Simulation summary

crystal  space group  case  theory  resistivity–mean free path product in the basal plane [10⁻¹⁶ Ω m²]  ρλ along the c-axis [10⁻¹⁶ Ω m²]  elastic strain energy [meV atom⁻¹]  average in-plane normal stress (+ tensile, − compressive) [GPa]
rock-salt LaS  Fm-3m  -1.6% biaxial strain in the (001) plane  DFT (r2SCAN)  10.97  11.64  9.650  -3.952